Calculated properties

Compound, Space group, System, Theory, Remark, Result
aluminium nitride, -, "platinum at the aluminum position, in the growth that favours it most", r2SCAN with HSE06 band edges, -, defect formation energy at the valence band maximum (q = +3) 3.02 eV; defect formation energy at the valence band maximum (q = +2) 3.19 eV; defect formation energy at the valence band maximum (q = +1) 4.06 eV; defect formation energy at the valence band maximum (q = 0) 5.89 eV; defect formation energy at the valence band maximum (q = -1) 8.93 eV; defect formation energy at the valence band maximum (q = -2) 12.68 eV
Zr33.33O66.67 glass, -, "arsenic at the oxygen position, mean over sites", HSE06, this method failed its lab check; a learned potential made the glass, (+/0) CTL above the VBM 3.79 eV; (+/0) CTL below the CBM 1.42 eV; (0/-) CTL above the VBM 3.26 eV; (0/-) CTL below the CBM 1.95 eV; (+/-) CTL above the VBM 3.52 eV; (+/-) CTL below the CBM 1.68 eV
NiCu, Cm, -, r²SCAN, -, maximum spin moment within an atomic sphere 0.58 Bohr magnetons
Y2ScInN4, P4/mmm, -, r2SCAN+rVV10, -, calculated energy band gap 0.2 eV
Y4RuPt, C2/c, -, r²SCAN, -, nearest-neighbour Y–Ru distance 2.80 Å; nearest-neighbour Y–Pt distance 2.91 Å
AgVCl5, C2/c, -, r2SCAN + SOC, -, orbital moment per V atom for M ∥ [0.15 0 1] -0.008 Bohr magnetons; V orbital magnetic moment (spin quantization axis along b) -0.012 Bohr magnetons
Li2H4O2BrI, Pmm2, "+1% uniaxial strain along [001], other dimensions held", PBEsol, -, lowest ω_opt(Γ) (< 0 if imaginary) 43.17 1/cm; ⟨ε∞⟩ 3.273; static refractive index n(0) averaged over directions 1.809
rhombohedral perovskite lanthanum aluminium oxide, -, defect pair of hafnium at the aluminum position and strontium at the lanthanum position, HSE06, -, defect magnetic moment μ in the q = +2 state 2 Bohr magnetons; defect magnetic moment μ in the q = +1 state 1 Bohr magnetons; defect magnetic moment μ in the q = 0 state 0 Bohr magnetons